crystal  symmetry  case  measured  method  remark  result
HfSiO4  I41/amd  interstitial Al  -  r²SCAN with HSE06 band edges  -  (+3/+1) defect level below the bottom of the conduction band 2.40 eV
3C-SiC  -  P_C defect  SiC (4H, P63mc): defect level below the conduction band = 53 meV (for P, donor, hexagonal site, electrical measurements)  DD-RSH-CAM  further charges may be stable  (+1/0) defect level below the bottom of the conduction band 0.04 eV
cubic Sc3YO6  Ia-3, No. 206  N_O defect  -  r²SCAN with HSE06 band edges  further charges may be stable  (+3/+2) defect level below the bottom of the conduction band 5.01 eV; (+2/0) defect level above the top of the valence band 1.66 eV; (+2/0) defect level below the bottom of the conduction band 3.75 eV; (0/-1) defect level above the top of the valence band 2.16 eV; (0/-1) defect level below the bottom of the conduction band 3.25 eV
orthorhombic Ti2CaO5  Pbam, No. 55  V_Ti defect, site 4e at 0 0 0.24  -  hybrid DFT (HSE06)  further charges may be stable  (+4/+3) defect level below the bottom of the conduction band 4.10 eV; (+3/+2) defect level above the top of the valence band 1.02 eV; (+3/+2) defect level below the bottom of the conduction band 3.27 eV; (+2/0) defect level above the top of the valence band 1.69 eV; (+2/0) defect level below the bottom of the conduction band 2.60 eV
breyite (CaSiO3)  -  O_i defect  -  r²SCAN with HSE06 band edges  -  (+2/+1) defect level below the bottom of the conduction band 6.37 eV; (+1/0) defect level above the top of the valence band 1.10 eV; (+1/0) defect level below the bottom of the conduction band 5.50 eV; (0/-1) defect level above the top of the valence band 2.98 eV; (0/-1) defect level below the bottom of the conduction band 3.61 eV
monoclinic Li4SeO5  C2/c, No. 15  Cu_Li defect, site 8f at 0.11 0.17 0.44  -  r²SCAN with HSE06 band edges  -  (+2/+1) defect level below the bottom of the conduction band 4.01 eV; (+1/0) defect level above the top of the valence band 2.51 eV; (+1/0) defect level below the bottom of the conduction band 2.30 eV; (0/-2) defect level above the top of the valence band 4.23 eV; (0/-2) defect level below the bottom of the conduction band 0.58 eV
γ-TeO2  -  Cu_i defect  -  r²SCAN with HSE06 band edges  -  (+3/+2) defect level below the bottom of the conduction band 3.94 eV; (+2/+1) defect level above the top of the valence band 1.52 eV; (+2/+1) defect level below the bottom of the conduction band 2.72 eV; (+1/-1) defect level above the top of the valence band 3.18 eV; (+1/-1) defect level below the bottom of the conduction band 1.07 eV